| crystal | symmetry | functional | unit-cell volume (4 atoms) [Å³] |
|---|---|---|---|
| LaScAu₂ | P4/mmm, #123 | r²SCAN | 90.16 |